Computed values

band alignment (HSE06, as a correction to r2SCAN+rVV10) gives the (110) surface of chalcopyrite lithium gallium telluride (remark: about 0.4 eV less on a face of like energy) an OER driving force of photogenerated holes at pH 7 from HSE06 of 0.65 eV.